Calculated properties

- cobalt nickel telluride (CoNiTe4) [#14]: vdW-DF-cx electronic DOS in a window of about ±0.4 eV centered on the Fermi energy 0.666 states/eV per atom